Calculated properties

Task: estimate the r2SCAN+rVV10 result for Bi3Pd3Y in #63.
Answer: conventional cell volume 622.7 Å³ and number of atoms in the cell 28

Q: What does r2SCAN+U give for F6Fe3LiO2 in #113?
A: The conventional cell volume is 261.8 Å³ and the number of atoms in the cell is 24.

Q: What does r2SCAN+rVV10 give for CCl3F3Si in #12?
A: The conventional cell volume is 643.1 Å³ and the number of atoms in the cell is 32.

Task: estimate the r2SCAN+rVV10 result for HfRuCoAl in Imm2.
Answer: conventional cell volume 113.3 Å³ and number of formula units Z 2

Task: estimate the PET-OMat-S (machine-learned potential) result for Mg3PtAl3Si2 in P-62m.
Answer: conventional cell volume (Z = 1) 157.2 Å³ and volume per atom 17.47 Å³

Q: What does rev-vdW-DF2 give for CdSb4Sn2Zn in #82?
A: The conventional cell volume is 555.2 Å³ and the number of formula units Z is 2.

Q: What does GGA-PBEsol give for FeMn3Ni3Pt in #6?
A: The conventional cell volume (8 atoms) is 94.59 Å³ and the volume per atom is 11.82 Å³.

Q: What does LDA give for HfMo4Zr in #216?
A: The conventional cell volume is 417.1 Å³, the number of formula units Z is 4 and the volume per atom is 17.38 Å³.

Task: estimate the GGA-PBEsol result for AlCaNO in #26.
Answer: conventional cell volume 105.9 Å³ and number of formula units Z 2

Q: What does PET-OMat-S (machine-learned potential) give for EuMn2P2 in P-3m1?
A: The conventional cell volume (Z = 1) is 86.50 Å³.

Q: What does MACE-MPA-0 (machine-learned potential) give for Hg2RbScTe4 in #23?
A: The conventional cell volume (Z = 2) is 686.4 Å³ and the volume per atom is 42.90 Å³.

Q: What does PBEsol+D3 give for InSb?
A: The conventional cell volume is 275.9 Å³ and the number of formula units Z is 4.

Q: What does MACE-MPA-0+D3(BJ) (machine-learned potential) give for Bi2Sb2STe5 in Pm?
A: The conventional cell volume (10 atoms) is 316.8 Å³ and the volume per atom is 31.68 Å³.

Q: What does LDA give for Br2H2Si in #15?
A: The conventional cell volume (Z = 8) is 763.7 Å³.

Q: What does GGA-PBE give for CsF4H4I in #146?
A: The conventional cell volume (hexagonal axes, 30 atoms) is 711.9 Å³.

Task: estimate the MACE-MPA-0 (machine-learned potential) result for SrCu2Sb2 in P-4m2.
Answer: conventional cell volume 126.6 Å³, number of atoms in the cell 5 and volume per atom 25.32 Å³

Task: estimate the MACE-MPA-0 (machine-learned potential) result for Al2O6PtSn in #146.
Answer: conventional cell volume (hexagonal axes, Z = 3) 319.7 Å³

Task: estimate the r²SCAN result for Al3La2Ni2 in #12.
Answer: conventional cell volume (Z = 2) 277.1 Å³

Task: estimate the HSE result for Nd2PbO in P4/nmm.
Answer: conventional cell volume 200.5 Å³ and number of formula units Z 2

Q: What does GGA-PBEsol give for CoNi2Ru in #187?
A: The conventional cell volume is 45.35 Å³ and the number of atoms in the cell is 4.

Task: estimate the r²SCAN result for H5NaTa2W3 in #123.
Answer: conventional cell volume (11 atoms) 117.2 Å³ and volume per atom 10.65 Å³

Q: What does r2SCAN+rVV10 give for H6O2Si2 in #4?
A: The conventional cell volume is 222.0 Å³, the number of formula units Z is 2 and the volume per atom is 11.10 Å³.

Q: What does r²SCAN give for AlO3Sb in #160?
A: The conventional cell volume (hexagonal axes) is 170.2 Å³, the number of formula units Z is 3 and the volume per atom is 11.34 Å³.

Q: What does HSE give for AgAuCaSi2 in #22?
A: The conventional cell volume is 379.6 Å³ and the number of formula units Z is 4.

Q: What does PET-OMat-S (machine-learned potential) give for CMoSi2TiY2 in #8?
A: The conventional cell volume (14 atoms) is 249.7 Å³.

Task: estimate the rVV10 result for HfMoS3Te in #156.
Answer: conventional cell volume 133.4 Å³, number of formula units Z 1 and volume per atom 22.24 Å³

Task: estimate the r²SCAN result for Ag2AlCu4 in #160.
Answer: conventional cell volume (hexagonal axes, Z = 3) 290.1 Å³

Q: What does GGA-PBE give for Co2Cu in P4/mmm?
A: The conventional cell volume (Z = 1) is 41.18 Å³.

Task: estimate the vdW-DF2 result for InNaO6Te2 in #61.
Answer: conventional cell volume (80 atoms) 1316 Å³

Q: What does PET-OMat-S (machine-learned potential) give for CdNiS2 in #160?
A: The conventional cell volume (hexagonal axes, Z = 3) is 245.2 Å³.

Task: estimate the r²SCAN result for Ta35MoN18 in Cm.
Answer: conventional cell volume 1431 Å³, number of atoms in the cell 108 and volume per atom 13.25 Å³

Q: What does r²SCAN give for SeTe2Zn3 in #9?
A: The conventional cell volume is 636.5 Å³ and the number of formula units Z is 4.